Calculated properties

Formula  Space group  Theory  Remark  Result
MgSe (magnesium selenide)  P4_2/mnm, #136  HSEsol  -  M_tot 0.00 μB per formula unit
Nd4N2Cl3  P-3m1, #164  vdW-DF3-opt2  4f moments left out  magnetic moment 0.00 μB per formula unit
TaCoAu2  P4mm, #99  r2SCAN  -  total magnetic moment 0.00 μB/formula unit
Ti2FeNi13Zn8Ga2Al4  Amm2  r2SCAN  the magnetic order is undecided  total magnetic moment per formula unit 1.35 μB
zinc-blende HgSe  F-43m  r2SCAN+rVV10  -  total spin moment 0.00 μB/formula unit
Cs2LiTlF6  R-3m  r2SCAN  -  magnetic moment per formula unit 0.00 μB
YPt5Al2  I4/mmm, #139  r2SCAN  -  magnetic moment per formula unit 0.00 μB
La3Ge2  R-3, #148  r2SCAN  the magnetic order is undecided  net magnetisation per formula unit 0.83 μ_B
LiMnCl3  R-3  r2SCAN  -  total magnetic moment 0.00 μB/formula unit
Co3NiSn2  Amm2, #38  TPSS  another spin order may be lower  magnetic moment 2.76 μB per formula unit
CsMnSb  P4/nmm, #129  SCAN  -  net magnetisation per formula unit 0.00 μ_B
IrNi2Pd3  Amm2  PBEsol  another spin order may be lower  magnetic moment 2.63 μB per formula unit